| crystal | symmetry | method | result |
|---|---|---|---|
| barium magnesium oxide BaMg2O3 | Immm | r2SCAN | volume of the unit cell 158.8 Å³; number of formula units Z 2 |
| hafnium zirconium sulfide HfZr2S6 | P-3m1 | MACE-MPA-0 (machine-learned potential) | volume of the unit cell 165.9 Å³; number of formula units Z 1 |
| Nb3Sb | Pm-3n | PET-MAD-S 1.6 (machine-learned potential) | volume of the unit cell 148.0 Å³; number of atoms in the cell 8 |
| MoNSeO7 | P2_1/c | r2SCAN+rVV10 | volume of the unit cell (Z = 4) 572.8 Å³ |
| titanium gallium carbide Ti3Ga3C5 | P6_3/mmc | r2SCAN | volume of the unit cell 243.3 Å³; number of atoms in the cell 22; volume per atom 11.06 Å³ |
| titanium(IV) oxide | Pn-3m | r2SCAN | volume of the unit cell (Z = 2) 74.70 Å³; volume per atom 12.45 Å³ |
| hafnium iron cobalt nitride Hf6Fe2CoN6 | Fmmm | PBEsol | volume of the unit cell (60 atoms) 682.2 Å³ |
| SrMgSi | P4/nmm | r2SCAN | volume of the unit cell 155.0 Å³; number of atoms in the cell 6 |
| aluminum(I) fluoride | P3 | r2SCAN | volume of the unit cell 848.8 Å³; number of formula units Z 33 |
| Ru2Hg2O7 | Fd-3m | PBE | volume of the unit cell 1091 Å³; number of atoms in the cell 88 |
| CsCr5Te2S6 | C2/m | r2SCAN | volume of the unit cell 616.3 Å³; number of formula units Z 2 |
| intermetallic SrLaCuGa | F-43m | r2SCAN | volume of the unit cell (16 atoms) 424.7 Å³ |
| Li6AsO5I | F-43m | PBEsol | volume of the unit cell (52 atoms) 622.2 Å³; volume per atom 11.97 Å³ |
| Sr2TiGeO6 | Fm-3m | MACE-MPA-0 (machine-learned potential) | volume of the unit cell 470.4 Å³; number of atoms in the cell 40 |
| uranium manganese antimonide U3MnSb5 | P6_3/mcm | r2SCAN | volume of the unit cell (18 atoms) 462.4 Å³ |
| In4Te2SeS | P3m1 | PET-MAD-S 1.6+D3(BJ) (machine-learned potential) | volume of the unit cell (8 atoms) 251.3 Å³ |
| cesium potassium palladium fluoride CsKPdF6 | F-43m | LDA | volume of the unit cell 586.4 Å³; number of formula units Z 4 |
| bismuth monotelluride | P-3m1 | r2SCAN+D4 | volume of the unit cell (12 atoms) 423.5 Å³ |
| palladium telluride PdTe3 | R-3m | r2SCAN+rVV10 | volume of the unit cell (hexagonal axes, Z = 3) 308.2 Å³ |
| rutile SnO2 | P42/mnm | PET-OMAD-S (machine-learned potential) | volume of the unit cell 73.08 Å³; number of formula units Z 2 |
| intermetallic Pd7Pb | Fm-3m | LDA | volume of the unit cell 481.1 Å³; number of formula units Z 4 |
| CO2 | R-3c | rVV10 | volume of the unit cell (hexagonal axes) 1005 Å³; number of atoms in the cell 72 |
| PrAs | Fm-3m | HSE06 | volume of the unit cell 224.6 Å³; number of formula units Z 4 |
| BeO | P42/mnm | r2SCAN | volume of the unit cell (Z = 4) 57.12 Å³; volume per atom 7.140 Å³ |